Simulation summary

TaVPt2 (Fmmm) by PBEsol+DMFT => electronic heat capacity coefficient γ 8.304 mJ/(mol K²)
anti-NiAs-type NbN by PBEsol+DMFT => electronic heat capacity coefficient γ 1.050 mJ/(mol K²) [expt.: NbN (phase not stated): Sommerfeld coefficient = 2.6 mJ/(mol K²) (low-temperature specific heat)]
Mo1 N1 (No. 194) by r2SCAN => energy above hull 47 meV/atom, cohesive energy 5.71 eV/atom, states at Fermi level 0.34 per eV per atom, unenhanced Sommerfeld coefficient 1.62 mJ/(mol K²), density 9.14 g/cm³ [expt.: Mo1 N1 (hexagonal): density = 9.18 g/cm³ (theoretical density)]
K2NiF4-type Sr2RuO4 by r2SCAN => energy above hull 0.0 meV/atom, cohesive energy 5.39 eV/atom, states at Fermi level 0.22 per eV per atom, unenhanced Sommerfeld coefficient 3.64 mJ/(mol K²), density 5.88 g/cm³ [expt.: Sommerfeld coefficient = 38.99 mJ/(mol K²) (K2NiF4-type, specific heat), density = 5.911 g/cm³ (K2NiF4 type)]
Y4CSe3 (Cmmm) by r2SCAN => energy above hull 12 meV/atom, cohesive energy 5.70 eV/atom, states at Fermi level 0.29 per eV per atom, unenhanced Sommerfeld coefficient 5.44 mJ/(mol K²), density 5.65 g/cm³
NaLi2AcBi2 (P-3m1) by r²SCAN+rVV10 => isochoric heat capacity (50 K) 63.0 J/(mol K), isochoric heat capacity (100 K) 100.8 J/(mol K), isochoric heat capacity (200 K) 131.4 J/(mol K), isochoric heat capacity (298 K) 140.4 J/(mol K), isochoric heat capacity (600 K) 147.0 J/(mol K), isochoric heat capacity (1000 K) 148.8 J/(mol K)
Hf1 Ni1 P1 (No. 194) by PBEsol+DMFT => electronic heat capacity coefficient γ 4.566 mJ/(mol K²)
V2W, (10-10) film, about 11 Å thick ({211} on the underlying cubic axes), with Nb for the outermost V by PBEsol+DMFT => electronic heat capacity coefficient γ 10.758 mJ/(mol K²)